Computed values

Formula, Space group, Method, Result
Bi2CrAlO6, R3, SevenNet-l3i5 (machine-learned potential), "unit cell volume (hexagonal axes, Z = 3) 357.5 Å³"
Zr4AuZnC2, P-6m2, r²SCAN, unit-cell volume 136.2 Å³; number of formula units Z 1
Ti2PtPd, Cmmm, PBEsol, unit cell volume (8 atoms) 119.6 Å³
La2MnRu2, Immm, r²SCAN, volume of the unit cell 217.6 Å³; number of formula units Z 2; volume per atom 21.76 Å³
B8NAs4Sb3, P3m1, LDA, unit cell volume (Z = 1) 223.5 Å³
HfZrTiVS8, P2/m, r2SCAN+rVV10, unit-cell volume (Z = 1) 245.9 Å³
KNaLaNbO5, P4/nmm, r²SCAN, cell volume (18 atoms) 277.7 Å³; volume per atom 15.43 Å³
Mg2VO3, I4/mmm, r2SCAN+U, volume of the unit cell (12 atoms) 115.3 Å³; volume per atom 9.610 Å³
TiNiCu2, I4/mmm, r²SCAN, cell volume V (8 atoms) 97.68 Å³
Fe3PtPdNi7, Fmmm, r²SCAN, conventional cell volume (Z = 8) 1127 Å³; volume per atom 11.74 Å³
RuNiAgAl, F-43m, r²SCAN, unit cell volume (16 atoms) 220.1 Å³
Ti4Ru8SnGe3, Pm-3m, PET-OMat-S (machine-learned potential), unit cell volume 230.9 Å³; number of formula units Z 1
Na2PaNp2Se6, C2/m, r2SCAN+rVV10, unit cell volume 630.7 Å³; number of formula units Z 2
TaSn, P63/mmc, PBEsol, unit-cell volume (4 atoms) 106.9 Å³; volume per atom 26.71 Å³
GeSiO4, F-43m, SevenNet-l3i5 (machine-learned potential), cell volume V 459.5 Å³; number of formula units Z 4
Sn7Si, R3m, r2SCAN+SOC, conventional cell volume (hexagonal axes) 798.0 Å³; number of formula units Z 3